NaSb(PO4)2 (C2/m); DFT (r2SCAN); minimum phosphorus–oxygen bond distance d_min 1.47 Å; minimum antimony–oxygen bond distance d_min 1.95 Å; minimum sodium–oxygen bond distance d_min 2.32 Å
CsKAgSb (P21/m); r2SCAN+rVV10; energy above hull (E_hull) 0.0 meV per atom; cohesive energy per atom 2.41 eV/atom; calculated density 4.53 g/cm3; formation energy with SOC -0.497 eV/atom
Sc2Co (I4/mcm), (110) face, outermost layer 2 Sc, subsurface Sc; DFT (r2SCAN); E_vac − E_F 3.49 eV
pseudocubic Si3P4 (P-43m), (110) in-plane biaxial strain of +0.75%; DFT (r2SCAN); calculated density 2.610 g/cm3; average nearest-neighbor distance ⟨d_NN⟩ 2.274 Å; min. Si–1NN distance 2.273 Å; distance from Si to its farthest first-shell neighbor 2.282 Å; ε_zz (z normal to the (110) plane) -0.269 %
K3Cr2VSe6 (C2/m); DFT (r2SCAN); ΔH_f -1.14 eV/atom
MnCu14Zn (Amm2); DFT (r2SCAN); magnetic moment 0.00 μ_B/atom
Sc3ZnO (C2/m); DFT (r2SCAN); V/N 17.8 Å³ per atom
ThOS (P4/nmm); DFT (r2SCAN); average self-force constant of Th 225 N/m; average self-force constant of O 149 N/m; average self-force constant of S 109 N/m
Pt6B (C2/c), (001) face; RPBE; C adsorption energy (RPBE) 2.18 eV
AuInZrTe3 (P21/m); r2SCAN+rVV10; V_zz(In) 4.57 ×10²¹ V/m²; η of the EFG at In 0.46; magnitude of C_Q(In) 85.3 MHz; highest NQR transition frequency for In 14.0 MHz; V_zz(Zr) -3.77 ×10²¹ V/m²; η of the EFG at Zr 0.19
BiMnSe2Br (Pnma); r2SCAN+rVV10; bulk modulus B 41 GPa
YAgSnS3 (P21/m); DFT (r2SCAN); energy above hull (E_hull) 110 meV per atom; cohesive energy per atom 4.28 eV/atom; calculated density 4.89 g/cm3; formation energy with SOC -1.093 eV/atom
TiNb2WCo2 (I4mm), +3% biaxial strain in the (001) plane; DFT (r2SCAN); a-axis length 4.572 Å; unit-cell edge length c 17.54 Å; calculated density 9.701 g/cm3; average nearest-neighbor distance ⟨d_NN⟩ 2.690 Å; min. Ti–1NN distance 2.648 Å; distance from Ti to its farthest first-shell neighbor 3.233 Å
B-type Sc2O3, Sc-site Zn (Zn_{Sc}), Wyckoff site 4i, x = 0.47, y = 0, z = 0.18; r2SCAN with HSE06 band edges; number of singly occupied orbitals in the +1 charge state 2; number of singly occupied orbitals in the 0 charge state 1; number of singly occupied orbitals in the -1 charge state 0.00
C11H12ClN3S2 (P-1); r2SCAN+rVV10; C24 3.0 GPa; C25 -1.7 GPa; C26 -4.9 GPa; C34 3.9 GPa; C35 1.9 GPa; C36 -0.5 GPa
CaNi2GeP (I4mm); DFT (r2SCAN); calculated energy gap 0.00 eV